[PBEsol on HSE06 bands with spin–orbit coupling] rhombohedral BaTiO₃ (R3m, rhombohedral), n-type carriers: m*_cond(300 K) = 1.7 m_0, total DOS mass md* at room temperature = 3.4 m_0, effective DOS at room temperature = 16 ×10¹⁹ per cm³, modelled thermopower at room temperature for a carrier density of 1 × 10¹⁸ cm⁻³ = -600 μV K⁻¹, electronic part of the relative permittivity (εel) = 4.90, low-frequency dielectric constant ε(0) = 41.6